First-principles data

Within LDA, LaRh2Si2N (I4/mmm) is found to have a calculated band gap of 0.00 eV.

Within PBEsol, monoclinic Hf$_{3}$S$_{5}$Se (No. 8) is found to have a hole mass (harmonic mean over directions) of 0.298 m_e.

Within dielectric-dependent PBE0, amorphous Ti0.6Sn0.4O2 on GaN (remark: a learned potential made the glass) is found to have a calculated insulator gap of 4.674 eV.

Within G₀W₀@r²SCAN (with r²SCAN's spin-orbit coupling added), triclinic Al$_{4}$Y$_{4}$O$_{11}$ (No. 1) is found to have a calculated least direct gap by G0W0 with spin-orbit coupling of 3.76 eV and a calculated excess of the least direct gap over the band gap by G0W0 with spin-orbit coupling of 0.21 eV.